Calculated properties

Na3Pd3Cd2 (P-62m) by DFT-r2SCAN => Pd 4d electron count per atom (filled states) 9.7, mean energy of the filled palladium 4d states measured from the Fermi level -2.32 eV, Cd 4d electron count per atom (filled states) 10, mean energy of the filled cadmium 4d states measured from the Fermi level -8.91 eV
PuOsB₂ (Pnma, #62) by DFT-r2SCAN => Pu 6d electron count per atom (filled states) 2.5, mean energy of the filled plutonium 6d states measured from the Fermi level -3.62 eV, Pu 5f electron count per atom (filled states) 5.2, mean energy of the filled plutonium 5f states measured from the Fermi level -1.42 eV, Os 5d electron count per atom (filled states) 6.7, mean energy of the filled osmium 5d states measured from the Fermi level -3.12 eV
Li₈Sm₇Ge₁₀ (Cmmm, #65) by DFT-r2SCAN => Sm 5d electron count per atom (filled states) 2.2, mean energy of the filled samarium 5d states measured from the Fermi level -2.06 eV, Ge 4s electron count per atom (filled states) 1.4, mean energy of the filled germanium 4s states measured from the Fermi level -8.21 eV, Ge 4p electron count per atom (filled states) 3.2, mean energy of the filled germanium 4p states measured from the Fermi level -2.06 eV
C₁₄H₁₄N₂O₄Zn (P1̄, #2) by r²SCAN+rVV10 => N 2p electron count per atom (filled states) 3.6, mean energy of the filled nitrogen 2p states measured from the valence band edge -4.49 eV, H 1s electron count per atom (filled states) 0.7, mean energy of the filled hydrogen 1s states measured from the valence band edge -5.39 eV, Zn 3d electron count per atom (filled states) 10, mean energy of the filled zinc 3d states measured from the valence band edge -3.94 eV
TiNiPt₂ (I4/mmm, #139) by DFT-r2SCAN => Ti 3d electron count per atom (filled states) 2.8, mean energy of the filled titanium 3d states measured from the Fermi level -2.69 eV, Ni 3d electron count per atom (filled states) 8.9, mean energy of the filled nickel 3d states measured from the Fermi level -1.42 eV, Pt 5d electron count per atom (filled states) 8.9, mean energy of the filled platinum 5d states measured from the Fermi level -3.94 eV
W₃MoSe₄S₄ (P3m1, #156) by r²SCAN+rVV10 => S 3p electron count per atom (filled states) 4.3, mean energy of the filled sulfur 3p states measured from the valence band edge -4.33 eV
NaCu2UBr8 (P-1) by r²SCAN+U => Cu 3d electron count per atom (filled states) 9.6, mean energy of the filled copper 3d states measured from the valence band edge -1.57 eV, U 6d electron count per atom (filled states) 2.2, U 5f electron count per atom (filled states) 2.8, mean energy of the filled uranium 5f states measured from the valence band edge -0.90 eV, Br 4p electron count per atom (filled states) 5.4
barium zirconium selenide (BaZrSe₃) (Pnma, #62) by r²SCAN+rVV10 => Ba 5p electron count per atom (filled states) 6.0, mean energy of the filled barium 5p states measured from the valence band edge -12.83 eV, Zr 4d electron count per atom (filled states) 2.6, Se 4p electron count per atom (filled states) 4.9, mean energy of the filled selenium 4p states measured from the valence band edge -2.36 eV
K2LiPaO4 (P2/m) by DFT-r2SCAN => O 2p electron count per atom (filled states) 4.8, mean energy of the filled oxygen 2p states measured from the valence band edge -1.82 eV
Rb3KZn2Sn2 (Pm) by DFT-r2SCAN => Sn 5s electron count per atom (filled states) 1.7, mean energy of the filled tin 5s states measured from the valence band edge -6.52 eV, Sn 5p electron count per atom (filled states) 4.0, mean energy of the filled tin 5p states measured from the valence band edge -1.15 eV
scandium oxyfluoride (ScOF) (Fddd, #70) by DFT-r2SCAN => Sc 3d electron count per atom (filled states) 1.1, mean energy of the filled scandium 3d states measured from the valence band edge -2.45 eV, O 2p electron count per atom (filled states) 5.0, mean energy of the filled oxygen 2p states measured from the valence band edge -1.34 eV, F 2p electron count per atom (filled states) 5.6, mean energy of the filled fluorine 2p states measured from the valence band edge -3.21 eV
AlTa₃S₆ (P6₃/mcm, #193) by DFT-r2SCAN => Al 3p electron count per atom (filled states) 1.7, Ta 5d electron count per atom (filled states) 4.0, mean energy of the filled tantalum 5d states measured from the Fermi level -3.99 eV, S 3p electron count per atom (filled states) 4.5, mean energy of the filled sulfur 3p states measured from the Fermi level -5.06 eV
Rb₂KCrF₆ (I4/m, #87) by r²SCAN+U => Rb 4p electron count per atom (filled states) 6.0, mean energy of the filled rubidium 4p states measured from the valence band edge -9.25 eV, K 3p electron count per atom (filled states) 6.0, mean energy of the filled potassium 3p states measured from the valence band edge -11.73 eV, Cr 3d electron count per atom (filled states) 3.9, mean energy of the filled chromium 3d states measured from the valence band edge -2.06 eV
TaPdTe₅ (Cmcm, #63) by r²SCAN+rVV10 => Te 5p electron count per atom (filled states) 4.1, mean energy of the filled tellurium 5p states measured from the Fermi level -3.13 eV
Ba₃Rh₄Sb₄ (Immm, #71) by r²SCAN+rVV10 => Ba 5p electron count per atom (filled states) 6.0, mean energy of the filled barium 5p states measured from the Fermi level -13.26 eV, Rh 4d electron count per atom (filled states) 8.6, mean energy of the filled rhodium 4d states measured from the Fermi level -2.11 eV, Sb 5s electron count per atom (filled states) 1.6, mean energy of the filled antimony 5s states measured from the Fermi level -9.66 eV
MgCu₃P₂ (C2/m, #12) by DFT-r2SCAN => Cu 3d electron count per atom (filled states) 9.7, mean energy of the filled copper 3d states measured from the Fermi level -3.74 eV, P 3p electron count per atom (filled states) 4.4, mean energy of the filled phosphorus 3p states measured from the Fermi level -4.66 eV